Simulation summary

We ran MACE-MPA-0 (machine-learned potential) on YAl₅ (space group P4/mmm, #123) and found that its lowest zone-center optical phonon frequency (negative if imaginary) is 109.0 cm-1.
When Ag₂CuC₃N₃S₃ (space group Cm, #8) (+2.4% (001) biaxial strain) is calculated with r²SCAN, the lowest zone-center optical phonon frequency (negative if imaginary) is 31.37 cm-1, the average high-frequency dielectric constant is 3.633 and the long-wavelength index of refraction (isotropic average) is 1.906.
When InCuNi (space group F4̄3m, #216) is calculated with PET-OMat-S (machine-learned potential), the lowest zone-center optical phonon frequency (negative if imaginary) is 135.4 cm-1.
We ran DFT-LDA on ZnN₂F₂ (space group C2/m, #12) and found that its lowest zone-center optical phonon frequency (negative if imaginary) is 74.64 cm-1.
When Mo₂YLaN₆ (space group Pm, #6) ([001] axis strained by +2.4%, remaining dimensions unchanged) is calculated with GGA-PBEsol, the lowest zone-center optical phonon frequency (negative if imaginary) is 44.46 cm-1.
We ran GFN1-xTB (tight binding) on GaB₄N₃P₂ (space group Imm2, #44) and found that its lowest zone-center optical phonon frequency (negative if imaginary) is 129.4 cm-1.
When ScGeIO₆ (space group P312, #149) is calculated with HSE (remark: doubtful: two programs disagree under PBEsol), the lowest zone-center optical phonon frequency (negative if imaginary) is -93.70 cm-1.
We ran r²SCAN on AlSc₅YN₇ (space group R3m, #160) and found that its lowest zone-center optical phonon frequency (negative if imaginary) is 86.93 cm-1.